Computed values

## Co3Cr (I4/mmm)
r2SCAN results
magnetic ordering (Curie) temperature: 1230 K
mean-field ordering temperature: 1490 K
bandwidth of spin-wave excitations: 713 meV